DFT results

According to r²SCAN, NiPdAl (P4/nmm) has a nearest neighbours (Ni–Al) of 2.39 Å and a nearest neighbours (Pd–Al) of 2.50 Å.
At the r²SCAN level, half-Heusler TiPtSn shows a nearest neighbours (Pt–Sn) of 2.68 Å and a nearest neighbours (Ti–Pt) of 2.68 Å.
At the r²SCAN level, LaBiCu2O2Te2 (P4mm) shows a nearest neighbours (Bi–O) of 2.35 Å, a nearest neighbours (La–O) of 2.40 Å and a nearest neighbours (Cu–Te) of 2.64 Å.
According to r²SCAN, Na2PaUO6 (P2_1/c) has a nearest neighbours (U–O) of 2.15 Å, a nearest neighbours (Pa–O) of 2.18 Å and a nearest neighbours (Na–O) of 2.38 Å.